Calculated properties

Within r²SCAN, fluorite-type strontium chloride (#225) is found to have a cell volume V of 340.8 Å³ and a number of atoms in the cell of 12.

Within r²SCAN, Cs2PtAu2(CN)6 (C2/m) is found to have a cell volume V of 802.1 Å³ and a number of atoms in the cell of 34.

Within PBEsol, MnCu4Hg5 intermetallic (#123) is found to have a cell volume V (10 atoms) of 161.1 Å³.

MgZnW2O8 (magnesium zinc tungsten oxide) (#3) was studied in PBE, where its cell volume V equals 135.8 Å³ and its number of formula units Z equals 1.